With r2SCAN+rVV10 with HSE06 band edges, we obtain for N at the S position in InSbS in C2/m, #12 (growth conditions giving the lowest defect formation energy) a midgap formation energy of 2.57 eV.
Calculations on a Ru-on-Y antisite in NaYRuH<sub>6</sub> in F-43m, #216 (growth conditions giving the lowest defect formation energy) with r2SCAN with HSE06 band edges (remark: further charges may be stable) yield a midgap formation energy of 7.00 eV.
Calculations on P at the N position in beta-Ge<sub>3</sub>N<sub>4</sub> in P6<sub>3</sub>/m, #176 (Wyckoff site 6h, x = 0.33, y = 0.3, z = 0.25, in equilibrium with the competing phases the compound would decompose into) with r2SCAN with HSE06 band edges yield a midgap formation energy of 3.60 eV.
Calculations on an O-on-S antisite in cubic ZrOS (growth conditions giving the lowest defect formation energy) with r2SCAN with HSE06 band edges yield a midgap formation energy of 1.29 eV.
Calculations on an O vacancy in double perovskite Ca<sub>2</sub>ScSbO<sub>6</sub> (4e site at (0.36, 0.21, 0.05), most favorable growth conditions for the defect) with r2SCAN with HSE06 band edges (remark: further charges may be stable) yield a midgap formation energy of 1.93 eV.
Calculations on F at the O position in Sr<sub>6</sub>ZrO<sub>8</sub> in Fm-3m, #225 (24e site at (0.21, 0, 0), most favorable growth conditions for the defect) with r2SCAN with HSE06 band edges (remark: further charges may be stable) yield a midgap formation energy of -1.11 eV.
Calculations on interstitial H in Si<sub>2</sub>Se in Cmcm, #63 (growth conditions giving the lowest defect formation energy) with r2SCAN+rVV10 with HSE06 band edges yield a midgap formation energy of 1.66 eV.
With r2SCAN with HSE06 band edges, we obtain for Lu vacancy in LuBi(BO3)2 in R-3 (in the growth that favours it most) a midgap formation energy of 0.36 eV.
With r2SCAN with HSE06 band edges, we obtain for interstitial V in Zn2VN3 in Cmc21 (in equilibrium with the phases into which the crystal would decompose) (remark: further charges may be stable) a midgap formation energy of 2.53 eV.
With r2SCAN+rVV10 with HSE06 band edges, we obtain for an O vacancy in C<sub>11</sub>H<sub>13</sub>ClN<sub>2</sub>O<sub>2</sub> in P2<sub>1</sub>, #4 (lattice site 2a (0.41 0.95 0.15), host decomposition products as atomic reservoirs) a midgap formation energy of 0.46 eV.
Calculations on Eu on Zn's site in Zn2Si2As3P in C2 (in the growth that favours it most) with r2SCAN with HSE06 band edges yield a midgap formation energy of 2.27 eV.
With r2SCAN with HSE06 band edges, we obtain for Al at the Zn position in ZnInPS in R3m, #160 (growth conditions giving the lowest defect formation energy) a midgap formation energy of 0.10 eV.